- (100)-oriented tetragonal ScZrSe surface (space group P4/nmm), slab thickness = 11.3 Å: PBEsol density of electronic states g(E) within roughly 0.2 eV on either side of the Fermi level 0.855 states/eV per atom
- rhombohedral LiFePb$_{2}$O$_{6}$ (space group R3): r²SCAN (remark: doubtful: the run may have ended in a false, metastable or unconverged electronic or spin state) atomic volume 11.5 Å3/atom